Computed values

Ti2PtGa2 (P4/mbm); r2SCAN; calculated band gap with spin-orbit coupling: 0.00 eV
AgIn0.25Ga0.75Te2 (I-42d), random alloy; HSE06; calculated band gap with spin-orbit coupling: 0.98 eV; calculated gap bowing: 0.13 eV